Simulation summary

Task: estimate the r²SCAN result for a random mixed crystal of Mn0.5Co0.5Sn2 in I4/mcm.
Answer: average magnitude of the local Co spin moment (atomic spheres) 1.12 μ_B and average magnitude of the local Mn spin moment (atomic spheres) 3.45 μ_B

Task: estimate the r²SCAN result for tetragonal BaMg2Tl2 in I4/mmm.
Answer: λ_dip (reflectance) 400 nm and reflectance at the local minimum of the reflection spectrum 43 %

Task: estimate the GGA-PBEsol result for tetragonal RhPdZnGe in P4mm.
Answer: lowest zone-centre optic mode frequency (negative when imaginary) 90.38 cm-1

Q: What does r2SCAN+rVV10 give for monoclinic Ta2NbSe2S4 in Cm?
A: The absolute value of the nuclear quadrupole coupling constant of niobium is 56.8 MHz, the highest ν_NQR(Nb) is 9.46 MHz, the Vzz(Se) is -7.15 ×10²¹ V/m² and the (Vxx − Vyy)/Vzz at the Se site is 0.05.

Task: estimate the r²SCAN result for Cu2RhSn in P4/mmm.
Answer: ρ × λ (worst axis) 13.0 ×10⁻¹⁶ Ω m²

Q: What does r²SCAN give for orthorhombic Ba2Ag5Al5 in Amm2?
A: The width of the hyperbolic region is 0.00 eV and the avg. Im ε_inter for λ from 800 to 2500 nm is 35.

Task: estimate the r2SCAN with HSE06 band edges result for lead in contact with CdZnTe2 (001) (remark: this method failed a lab check: a barrier's change between two contacts on one III–V crystal; this method failed a lab check: a barrier's change between two nitrides or other such compounds on Si or Ge).
Answer: electron barrier height 0.670 eV and hole barrier height 0.807 eV

Q: What does r²SCAN give for Cu2PtGa in P21/m?
A: The Cu 3d electron count per atom (filled states) is 9.8, the centre of gravity of the occupied Cu 3d states with respect to the Fermi energy is -3.12 eV, the Pt 5d electron count per atom (filled states) is 9.1, the centre of gravity of the occupied Pt 5d states with respect to the Fermi energy is -3.93 eV, the Ga 4s electron count per atom (filled states) is 1.2 and the centre of gravity of the occupied Ga 4s states with respect to the Fermi energy is -7.48 eV.